DFT results

Hf-Cu-Au compound Hf2Cu3Au (P4mm) by DFT-r2SCAN → reflectivity (450 nm) 48 %, reflectivity (550 nm) 52 %, reflectivity (633 nm) 51 %, reflectivity (650 nm) 50 %
La6P3S2Sb (C2/m) by r2SCAN+rVV10 → reflectivity (450 nm) 30 %, reflectivity (550 nm) 27 %, reflectivity (633 nm) 25 %, reflectivity (650 nm) 24 %
Mg-Ru-Ga compound MgRu2Ga2 (P4/mbm) by DFT-r2SCAN → reflectivity (450 nm) 43 %, reflectivity (550 nm) 53 %, reflectivity (633 nm) 60 %, reflectivity (650 nm) 59 %
Ti-Ta-Nb-Mo compound Ti4Ta2NbMo2 (P-1) by DFT-r2SCAN → reflectivity (450 nm) 51 %, reflectivity (550 nm) 51 %, reflectivity (633 nm) 58 %, reflectivity (650 nm) 60 %
GeLa2Se (P4/mmm) by r2SCAN+rVV10 → reflectivity (450 nm) 30 %, reflectivity (550 nm) 31 %, reflectivity (633 nm) 32 %, reflectivity (650 nm) 33 %
La-Pt-In compound LaPtIn3 (I4mm) by DFT-r2SCAN → reflectivity (450 nm) 50 %, reflectivity (550 nm) 52 %, reflectivity (633 nm) 54 %, reflectivity (650 nm) 56 %
LaNi (Pnma) by DFT-r2SCAN → reflectivity (450 nm) 57 %, reflectivity (550 nm) 57 %, reflectivity (633 nm) 59 %, reflectivity (650 nm) 59 %
cobalt aluminum silicide (Co3Al3Si) (R-3m) by DFT-r2SCAN → reflectivity (450 nm) 35 %, reflectivity (550 nm) 46 %, reflectivity (633 nm) 52 %, reflectivity (650 nm) 54 %
Hf-Mn-Ir compound Hf3MnIr2 (P4/mmm) by DFT-r2SCAN → reflectivity (450 nm) 50 %, reflectivity (550 nm) 47 %, reflectivity (633 nm) 49 %, reflectivity (650 nm) 49 %
gold tin silicide (Au5SnSi) (P4/mmm) by DFT-r2SCAN → reflectivity (450 nm) 61 %, reflectivity (550 nm) 68 %, reflectivity (633 nm) 71 %, reflectivity (650 nm) 71 %
La2MgRh3Sn4 (P-4m2) by DFT-r2SCAN → reflectivity (450 nm) 39 %, reflectivity (550 nm) 47 %, reflectivity (633 nm) 46 %, reflectivity (650 nm) 48 %
Mg2TiPd9 (P4/mmm) by DFT-r2SCAN → reflectivity (450 nm) 57 %, reflectivity (550 nm) 66 %, reflectivity (633 nm) 67 %, reflectivity (650 nm) 67 %
Ba-Rh-Pt-Ga compound Ba2RhPtGa6 (R-3m) by DFT-r2SCAN → reflectivity (450 nm) 54 %, reflectivity (550 nm) 58 %, reflectivity (633 nm) 53 %, reflectivity (650 nm) 53 %
neodymium platinum germanide (NdPt2Ge2) (P4/nmm) by DFT-r2SCAN → reflectivity (450 nm) 39 %, reflectivity (550 nm) 44 %, reflectivity (633 nm) 55 %, reflectivity (650 nm) 56 %
YRh2IrC (P4/mmm) by DFT-r2SCAN → reflectivity (450 nm) 51 %, reflectivity (550 nm) 53 %, reflectivity (633 nm) 54 %, reflectivity (650 nm) 53 %
barium gallium silicide (Ba3Ga2Si3) (Cmcm) by DFT-r2SCAN → reflectivity (450 nm) 49 %, reflectivity (550 nm) 48 %, reflectivity (633 nm) 46 %, reflectivity (650 nm) 45 %